compound, space group, theory, volume of the conventional unit cell (Z = 39) [Å³]
FeO, "P1̄, No. 2", r2SCAN+U, 797.9